{"compound": "tetragonal lead zirconium titanium oxide Pb3ZrTi2O9", "space_group": "P4mm", "method": "MACE-MPA-0 (machine-learned potential)", "cell volume V [Å³]": 221.1, "number of formula units Z": 1}
{"compound": "tetragonal lithium beryllium tin selenide Li2BeSnSe4", "space_group": "I-4", "method": "DFT-PBEsol", "volume of the unit cell (16 atoms) [Å³]": 364.5}